When BiMg2O4 (space group C2/m) is calculated with HSE06, harmonic, the ratio of the lowest phonon gap's upper edge to its lower (1 if there is no gap) by HSE06 is 1, the zero-point energy by HSE06 is 61.4 meV per atom and the vibrational entropy at 298 K by HSE06 is 140.0 J/(mol K). When HfB2O5 (space group P31) is calculated with harmonic phonons in HSE06 (as a correction to r2SCAN's), the ratio of the lowest phonon gap's upper edge to its lower (1 if there is no gap) by HSE06 is 1.01, the zero-point energy by HSE06 is 112.4 meV per atom, the vibrational entropy at 298 K by HSE06 is 93.6 J/(mol K) and the harmonic heat capacity at 298 K by HSE06 is 108.8 J/(mol K). We ran harmonic phonons in HSE06 (as a correction to r2SCAN's) on V2Ru4ZnSn (space group P4/mmm) (element: Sn) and found that its ratio of the lowest phonon gap's upper edge to its lower (1 if there is no gap) by HSE06 is 1, its zero-point energy by HSE06 is 37.5 meV per atom, its vibrational entropy at 298 K by HSE06 is 223.2 J/(mol K), its harmonic heat capacity at 298 K by HSE06 is 184.0 J/(mol K), its mean frequency of Sn's vibrations by HSE06 is 191 cm⁻¹ and its mean force constant of Sn by HSE06 is 289 N/m. When MgPt3O6 (space group Cmmm) (element: Mg) is calculated with harmonic phonons in HSE06 (as a correction to r2SCAN's), the ratio of the lowest phonon gap's upper edge to its lower (1 if there is no gap) by HSE06 is 1, the zero-point energy by HSE06 is 77.6 meV per atom, the vibrational entropy at 298 K by HSE06 is 166 J/(mol K), the harmonic heat capacity at 298 K by HSE06 is 176 J/(mol K), the mean frequency of Mg's vibrations by HSE06 is 236 cm⁻¹ and the mean force constant of Mg by HSE06 is 89 N/m.